Calculated properties

[a learned potential (on structures that it relaxed and DFT didn't)] double perovskite Ba2MgTeO6, ion: O, by: vacancy, directions: 1: Em(V_O) along the lowest-barrier path (MLIP) = 2.01 eV